Computed values

formula, space group, method, result
PtVSe4, C2/m, PBE+D3(BJ), unit cell volume (Z = 2) 239.5 Å³
Ti2LaCsO6, P4/mmm, PBE, volume of the conventional unit cell 128.6 Å³; number of formula units Z 1
C7H8N2O4, P-1, r2SCAN+rVV10, unit cell volume 391.9 Å³; number of formula units Z 2
MoCu8Tl23Br48, P1, r2SCAN+U+rVV10, unit cell volume 2389 Å³; number of formula units Z 1; volume per atom 29.86 Å³